DFT results

With r²SCAN, we obtain for orthorhombic RbAuSe (Cmcm, no. 63) a cell volume V (Z = 4) of 395.9 Å³.

With PET-OMAD-S+D3(BJ) (machine-learned potential), we obtain for MgSiN2 (R3m) a volume of the unit cell (hexagonal axes, Z = 3) of 127.8 Å³ and a volume per atom of 10.65 Å³.

Calculations on trigonal HfSnTiN3 (P3m1, no. 156) with DFT-LDA yield a cell volume V of 76.32 Å³ and a number of atoms in the cell of 6.

With r²SCAN, we obtain for tetragonal ThAu2P2 (I41/amd, no. 141) a unit-cell volume (20 atoms) of 440.0 Å³.

Calculations on Au2O(SeO3)2 (Pba2) with r2SCAN+rVV10 yield a cell volume of 313.7 Å³ and a number of atoms in the cell of 22.

Calculations on cubic Mg2Cu (Fm-3m, no. 225) with DFT-LDA yield a unit-cell volume of 230.4 Å³ and a number of atoms in the cell of 12.

With GGA-PBEsol, we obtain for tetragonal RbLaF4 (I41/amd, no. 141) a unit cell volume of 426.0 Å³ and a number of atoms in the cell of 24.

Calculations on cubic LaCl3 (lanthanum(III) chloride) (Fm-3m, no. 225) with SevenNet-0 (machine-learned potential) yield a volume of the unit cell of 358.9 Å³, a number of formula units Z of 4 and a volume per atom of 22.43 Å³.

Calculations on monoclinic La2Ru2CP2 (C2/m, no. 12) with r²SCAN yield a cell volume of 257.7 Å³ and a number of atoms in the cell of 14.

With MACE-MPA-0 (machine-learned potential), we obtain for orthorhombic Ga3AlP2Bi2 (Amm2, no. 38) (remark: doubtful: it relaxed to a cell whose proportions differ from the given one's by over 8%) a unit cell volume of 420.5 Å³ and a number of formula units Z of 2.

With r²SCAN, we obtain for tetragonal MnAl2 (I41/amd, no. 141) a unit cell volume (Z = 8) of 339.1 Å³ and a volume per atom of 14.13 Å³.

Calculations on rhombohedral Zn2SnSiO6 (R3, no. 146) with r²SCAN yield a unit-cell volume (hexagonal axes) of 293.8 Å³ and a number of atoms in the cell of 30.

With GGA-PBEsol, we obtain for monoclinic LuScSi2O7 (C2, no. 5) a unit cell volume (Z = 2) of 264.4 Å³.

With r²SCAN, we obtain for cubic La3Rh4Ge4 (I-43m, no. 217) a conventional cell volume (Z = 2) of 453.0 Å³.

With SevenNet-0 (machine-learned potential), we obtain for trigonal GdScO3 (gadolinium scandate) (P3m1, no. 156) a unit cell volume (5 atoms) of 64.91 Å³ and a volume per atom of 12.98 Å³.

Calculations on VNbC2 (P-6m2) with r2SCAN+SOC yield a unit cell volume (4 atoms) of 47.77 Å³.